Calculated properties

In2Te (No. 63) was studied in MACE-MPA-0 (machine-learned potential), where its ΔE_f equals -0.22 eV atom⁻¹. Experimentally, In2Te (phase not stated) has a formation enthalpy of -19 kcal/mol (298 K).
CaPdZn2 (No. 62) was studied in r²SCAN, where its ΔE_f equals -0.53 eV atom⁻¹.
SmCu4Ag (No. 216) was studied in r²SCAN, where its ΔE_f equals -0.21 eV atom⁻¹.
Sn3O4 (Pbam) was studied in r²SCAN, where its ΔE_f equals -1.48 eV atom⁻¹.
Sc2Au3In5 (No. 36) was studied in r²SCAN, where its ΔE_f equals -0.48 eV atom⁻¹.
CaLaCuGa (F-43m) was studied in rMS-RPBEl (remark: doubtful: it includes the strain energy of another functional's geometry), where its ΔE_f equals -0.30 eV atom⁻¹.
Sc2Ru5ZnSi2 (No. 127) was studied in r²SCAN, where its ΔE_f equals -0.60 eV atom⁻¹.
Within r2SCAN+rVV10, ThTe2I2 (No. 12) is found to have a ΔE_f of -1.17 eV atom⁻¹.
Ta3V5Ru16ZnSi7 (No. 119) was studied in r²SCAN, where its ΔE_f equals -0.62 eV atom⁻¹.
MgIrAs2Se6 (No. 162) was studied in r2SCAN+rVV10, where its ΔE_f equals -0.36 eV atom⁻¹.
Within r²SCAN, PdPb2 (No. 140) is found to have a ΔE_f of -0.22 eV atom⁻¹.
Within SCAN+rVV10, ScNbO4 (scandium niobate) (No. 12) (remark: doubtful: it includes the strain energy of another functional's geometry) is found to have a ΔE_f of -3.44 eV atom⁻¹.
ZrVTe4 (P-1) was studied in r2SCAN+rVV10, where its ΔE_f equals -0.65 eV atom⁻¹.
Within r²SCAN, ScNiPtCu (No. 47) is found to have a ΔE_f of -0.66 eV atom⁻¹.
Ta3Nb2Rh (No. 123) was studied in SevenNet-l3i5 (machine-learned potential), where its ΔE_f equals -0.23 eV atom⁻¹.
Within r2SCAN-L, a free-standing 2D crystal of Cu2CrS4 (No. 121) (layer number N = 1) (remark: doubtful: it includes the strain energy of another functional's geometry) is found to have a ΔE_f of -0.43 eV atom⁻¹.
La5Si3O13 (P63/m) was studied in r²SCAN, where its ΔE_f equals -3.50 eV atom⁻¹.
Within r²SCAN, Pd2Cm2O7 (No. 227) is found to have a ΔE_f of -1.96 eV atom⁻¹.
Au2AgZn (No. 166) was studied in PET-MAD-S 1.6 (machine-learned potential), where its ΔE_f equals -0.09 eV atom⁻¹.
Pd9Al2Sn (No. 164) was studied in TM, where its ΔE_f equals -0.57 eV atom⁻¹.
Within HSE, PrEr3S6 (P21/m) is found to have a ΔE_f of -2.34 eV atom⁻¹.
Within r2SCAN+rVV10, Cu3GeSe4 (No. 121) is found to have a ΔE_f of -0.30 eV atom⁻¹.
Within r2SCAN+rVV10, TlIrH2Cl8 (P-1) is found to have a ΔE_f of -0.77 eV atom⁻¹.
InPb4Bi (No. 38) was studied in r²SCAN, where its ΔE_f equals 0.04 eV atom⁻¹.